Cd₂SiTe₄ (I4̄, No. 82) | r²SCAN+rVV10 | net moment: 0.00 μB per formula unit
uranium gold carbide UAuC₂ (P4/nmm, No. 129) | PBEsol+SOC (remark: another spin order may be lower) | net moment: 1.10 μB per formula unit
CuReO4Cl (Pmmn) | DFT (r2SCAN) | net moment: 0.00 μB per formula unit
magnesium zinc oxide MgZn₅O₆ (Cmc2₁, No. 36) | hybrid DFT (HSE06) | net moment: 0.00 μB per formula unit